DFT results

crystal	space group	functional	result
monoclinic Na₂HgTe₂	P2₁/m, #11	PBEsol	cell volume 275.5 Å³; number of atoms in the cell 10
monoclinic Y₃Sc₂InN₆	Cm, #8	PET-OMat-S (machine-learned potential)	unit-cell volume 321.3 Å³; number of formula units Z 2